Simulation summary

Li2BaCd2Ge2 (space group R-3m, no. 166) by r2SCAN => bare conduction-electron plasma energy E_p 2.69 eV, smallest principal Drude plasma energy ħω_p 2.12 eV, energy of the lowest plasmon mode 10.53 eV, solar absorptance α_s (opaque) 57 %, daylight transmittance of a 10 nm film 32 %, width of the hyperbolic region 0.00 eV
amorphous Ge6Sb6Te88 by r2SCAN+rVV10 (remark: a learned potential made the glass) => harmonic phonon specific heat at 100 K 0.171 kJ/(kg K), harmonic phonon specific heat at 150 K 0.186 kJ/(kg K), harmonic phonon specific heat at 200 K 0.192 kJ/(kg K), harmonic phonon specific heat at 250 K 0.195 kJ/(kg K), harmonic phonon specific heat at 300 K 0.197 kJ/(kg K), harmonic phonon specific heat at 400 K 0.199 kJ/(kg K)
LaOBr (lanthanum oxide bromide) (space group P4/nmm, no. 129), electron transport by r2SCAN + SOC => Seebeck coefficient (1e+18 cm⁻³ doping, 900 K) -625 μV/K, Seebeck coefficient (1e+19 cm⁻³ doping, 900 K) -427 μV/K, Seebeck coefficient (1e+20 cm⁻³ doping, 900 K) -235 μV/K, Seebeck coefficient (1e+21 cm⁻³ doping, 900 K) -75 μV/K
Th3As2N2 (space group C2/m, no. 12) by r2SCAN => bulk modulus 100 GPa
Cs8CrO5(N3)3F (space group P1) by HSE06 => theoretical bandgap 1.8 eV
β-zinc metaphosphate by r2SCAN => elastic stiffness C11 84.1 GPa, elastic stiffness C12 23.0 GPa, elastic stiffness C13 16.7 GPa, elastic stiffness C22 73.0 GPa, elastic stiffness C23 13.6 GPa, elastic stiffness C33 56.9 GPa
NASICON-type magnesium titanium phosphate, electron transport by r2SCAN + SOC (remark: The electrons are so heavy that they may hop rather than move in bands, which the calculation assumes) => largest ratio of power factor to scattering time at 300 K 2.4 ×10¹⁰ W/(m K² s), largest ratio of power factor to scattering time at 600 K 2.7 ×10¹⁰ W/(m K² s), largest ratio of power factor to scattering time at 900 K 2.7 ×10¹⁰ W/(m K² s)
Ni7InAs2 (space group I4/mmm) by r2SCAN => zz component of the In electric-field-gradient tensor in its principal axis system -2.47 ×10²¹ V/m², asymmetry parameter of the electric field gradient at In 0.00, magnitude of the In quadrupole coupling constant 46.1 MHz, max. NQR freq. (In) 7.68 MHz, zz component of the As electric-field-gradient tensor in its principal axis system 1.21 ×10²¹ V/m², asymmetry parameter of the electric field gradient at As 0.00